Computed values

compound; space group; functional; remark; result
rhombohedral AlGaIn2Sb4; R3m, no. 160; vdW-DF3-opt2; -; "unit cell volume (hexagonal axes, 24 atoms) 775.0 Å³; volume per atom 32.29 Å³"
tetragonal lithium iron dioxide; P43212, no. 96; r2SCAN+U; -; unit cell volume (16 atoms) 184.3 Å³
cubic W4TiHf; F-43m, no. 216; HSE12s; -; "volume of the conventional unit cell 422.0 Å³; number of formula units Z 4"
Ca2Au2Pb; P4/mbm; PBEsol; -; unit cell volume (10 atoms) 242.8 Å³
triclinic SbTeS; P-1, no. 2; PET-OMAD-S+D3(BJ) (machine-learned potential); -; "unit cell volume (6 atoms) 151.4 Å³; volume per atom 25.24 Å³"
tetragonal In2PdNi; P4/mmm, no. 123; GAM; -; conventional cell volume (4 atoms) 69.38 Å³
anti-Ruddlesden-Popper Ca4Sb2O; I4/mmm, no. 139; BEEF-vdW; -; "unit cell volume 368.2 Å³; number of formula units Z 2; volume per atom 26.30 Å³"
monoclinic TiHfPb2O6; Cm, no. 8; LDA+U; -; "unit cell volume 276.4 Å³; number of atoms in the cell 20"
triclinic PbSn3Cl4I4; P1, no. 1; r2SCAN+rVV10; -; "unit cell volume (Z = 1) 419.0 Å³; volume per atom 34.92 Å³"
hafnium zirconate; Cmmm, no. 65; PBEsol; -; conventional cell volume (12 atoms) 150.4 Å³
monoclinic AuBi7Ge8Te20; Cm, no. 8; r2SCAN+rVV10; -; "cell volume 2231 Å³; number of formula units Z 2"
ScSnBr5; Immm; PBEsol; -; "volume of the conventional unit cell 489.1 Å³; number of formula units Z 2"
rhombohedral Mg5S4Te; R-3m, no. 166; MACE-MPA-0 (machine-learned potential); -; "unit cell volume (hexagonal axes) 579.6 Å³; number of formula units Z 3"
GaSiTe; R-3m; r2SCAN+rVV10; -; "unit cell volume (hexagonal axes) 479.0 Å³; number of atoms in the cell 18"
orthorhombic HgCsSbS3; Cmc21, no. 36; PET-OMat-S (machine-learned potential); -; "conventional cell volume 759.6 Å³; number of atoms in the cell 24; volume per atom 31.65 Å³"
tetragonal calcium magnesium silicide; P4/nmm, no. 129; PBE; -; "unit cell volume 140.6 Å³; number of formula units Z 2"
SnBrF3; I4mm; rev-vdW-DF2; -; "volume of the unit cell 216.1 Å³; number of atoms in the cell 10"
triclinic AlZnBaI7; P1, no. 1; r2SCAN+rVV10; -; "volume of the unit cell 858.0 Å³; number of formula units Z 2"
monoclinic RbCs3O4; C2, no. 5; MACE-MPA-0 (machine-learned potential); -; "unit cell volume 438.4 Å³; number of atoms in the cell 16"
tetragonal germanium carbide; P42/mnm, no. 136; HSE06; -; unit cell volume (Z = 4) 99.59 Å³
hexagonal Au3Ag2Rb; P6/mmm, no. 191; r²SCAN; -; cell volume V (6 atoms) 131.6 Å³
cubic Ag4I3Cl; Pm-3m, no. 221; GFN1-xTB (tight binding); -; "volume of the unit cell 219.5 Å³; number of formula units Z 1"
monoclinic C10O10Re2; C2/c, no. 15; rVV10; -; cell volume V (Z = 4) 1396 Å³
LuRh3; Pm-3m; PBEsol; -; cell volume V (Z = 1) 61.52 Å³
orthorhombic VTi2Sb; Ama2, no. 40; r²SCAN; -; unit-cell volume (Z = 4) 270.9 Å³
L12 Pt3V; -; PBEsol; -; cell volume (Z = 1) 57.88 Å³
GaB2N2P; I-4m2; PBEsol; -; "conventional cell volume 114.5 Å³; number of formula units Z 2"
tetragonal MgNa2SiSe4; I-42m, no. 121; HSE06; -; "volume of the unit cell 375.3 Å³; number of atoms in the cell 16"
tetragonal Rh2TiHf; P4/mmm, no. 123; r²SCAN; -; "cell volume 63.52 Å³; number of atoms in the cell 4; volume per atom 15.88 Å³"
rhombohedral Hg2SSe; R3m, no. 160; PBEsol; doubtful; "cell volume V (hexagonal axes) 327.6 Å³; number of atoms in the cell 12"
YSe2; P4/nmm; HSE06; -; "conventional cell volume 135.8 Å³; number of formula units Z 2"
orthorhombic Ga2Ag4Mg; Fddd, no. 70; r²SCAN; -; "volume of the conventional unit cell 1005 Å³; number of atoms in the cell 56; volume per atom 17.94 Å³"